Simulation summary

1. clausthalite (lead monoselenide), cobalt substituting for lead: r²SCAN+rVV10 with HSE06 band edges unpaired electrons (charge 0) 3
2. molybdenum monocarbide (10-11)/MgO2H2 (0001) contact: r²SCAN+rVV10 with HSE06 band edges (remark: this method failed a lab check: a barrier's change between two metals on one substrate) electron barrier 2.02 eV, hole barrier 4.52 eV
3. LiTl2CeBr6 (P21/c): r²SCAN+U net magnetic moment 0.1 μB/atom
4. InGaS3 (Cmc2_1, No. 36), isolated sheet, 1 layer: rev-vdW-DF2 cleavage energy 0.3 J/m2
5. Ca2I3Br (P-3m1, No. 164): r²SCAN+rVV10 energy above hull 7 meV/atom, cohesive energy 3.67 eV/atom, density 3.87 g/cm³, formation energy with spin-orbit coupling -1.938 eV/atom
6. theta-aluminum(III) oxide, (001)-oriented surface, O termination above Al: DFT-r2SCAN outer atoms move out from slab middle (O) -0.17 Å
7. MgZrCr (P4/nmm, No. 129): DFT-r2SCAN states at the Fermi level per eV per atom of its element (Zr 4d) 0.68, states at the Fermi level per eV per atom of its element (Cr 3d) 0.32
8. Si0.969Ti0.031C (F-43m, No. 216), chemically disordered alloy: DFT-r2SCAN mean nearest neighbour distances (Si–C) 1.89 Å, mean nearest neighbour distances (Ti–C) 2.01 Å
9. C18H26N2O14S2 (P-1): r²SCAN+rVV10 mean Bader charge (C) 0.29 e, mean Bader charge (H) 0.33 e, mean Bader charge (O) -1.31 e, mean Bader charge (N) -1.14 e, mean Bader charge (S) 3.36 e
10. osmium (0001)/O-terminated PtCoO2 (0001) interface: r²SCAN+rVV10 work of separation 3.50 J/m², work of adhesion (at most twice the metal's surface energy) 3.50 J/m², contact angle 92 degrees, spacing 2.03 Å
11. Ba8LaYO10 (P4): SevenNet-0 (machine-learned potential) transverse speed of sound in a polycrystal 2.163 km/s, elastic Debye temperature 260.4 K
12. Sc6PdP2Se3 (C2/m, No. 12): DFT-r2SCAN colour CIELAB (L*) 61, colour CIELAB (a*) -1, colour CIELAB (b*) -6, colour CIELAB (C*) 6
13. langbeinite-type K2Be3Mn2F12: r²SCAN+U net magnetic moment 0.0 μB/atom
14. In5Ga2Te5Se2 (P1, No. 1), neutral indium monovacancy (site 2 of 5), 42-atom cell, from the pure elements: DFT (LDA) (remark: doubtful: it includes the strain energy of another functional's geometry) formation energy 0.4 eV
15. Al2Si2O7 (C2/m, No. 12): rigid-ion Morse (force field) (remark: doubtful: it relaxed to a cell whose proportions differ from the given one's by over 8%; without LO-TO splitting) highest zone-center phonon frequency 1080 cm-1
16. MgBeSn2As4 (I-4), Li on Be's site, in the growth that favours it most: r²SCAN+rVV10 with HSE06 band edges formation energy with Fermi level in mid gap 0.41 eV